r²SCAN run on Ti4C3S [P63/mmc] finished: g(E_F) = 0.20 per eV per atom
r²SCAN run on AlGaPtRu [Pmmm] finished: g(E_F) = 0.18 per eV per atom
r²SCAN run on CuFeSb2 [P-3m1] finished: g(E_F) = 0.51 per eV per atom
r²SCAN run on TiTa5Nb2 [I4/mmm] finished: g(E_F) = 1.38 per eV per atom
r²SCAN run on Hf5P6 [C2/m] finished: g(E_F) = 0.29 per eV per atom
r²SCAN run on Al3Mo2V4C3 [C2/c] finished: g(E_F) = 0.46 per eV per atom
r²SCAN run on V4CrRu5 [P4/mmm] finished: g(E_F) = 0.82 per eV per atom
r²SCAN run on Al6Ga12Mg [R-3] finished: g(E_F) = 0.37 per eV per atom
r²SCAN run on NiSrBN [P4/nmm] finished: g(E_F) = 0.083 per eV per atom
r²SCAN run on Ga2InLa2 [P4/mbm] finished: g(E_F) = 0.70 per eV per atom
r²SCAN run on RuFeVTi [P4mm] finished: g(E_F) = 0.68 per eV per atom
r²SCAN run on Fe3V2Nb [P4/mmm] finished: g(E_F) = 0.74 per eV per atom
r²SCAN run on Sc4AsP2S [P2/m] finished: g(E_F) = 0.23 per eV per atom
r²SCAN run on CuNi6Ta [P-6m2] finished: g(E_F) = 0.67 per eV per atom
r²SCAN run on Ir9RuCo2 [P4/mmm] finished: g(E_F) = 0.86 per eV per atom
r²SCAN run on molybdenum nickel boride [P4/mbm] finished: g(E_F) = 0.39 per eV per atom
r²SCAN run on CoSc3Si3 [C2/m] finished: g(E_F) = 0.44 per eV per atom
r²SCAN run on Mg5Ca3 [Cmmm] finished: g(E_F) = 0.66 per eV per atom
r2SCAN+rVV10 run on Pt5NiTe12 [C2/m] finished: g(E_F) = 0.31 per eV per atom
r²SCAN run on Zn11MnLa [C2/m] finished: g(E_F) = 0.24 per eV per atom
r²SCAN run on Fe3Zr2Ge [P63/mmc] finished: g(E_F) = 0.45 per eV per atom
r²SCAN run on YK2Cs3F9 [P-3m1] finished: g(E_F) = 0.50 per eV per atom
r²SCAN run on C14 Re2Nd finished: g(E_F) = 0.75 per eV per atom
r2SCAN+U run on PaMnGe2O8 [I-4m2] finished: g(E_F) = 0.047 per eV per atom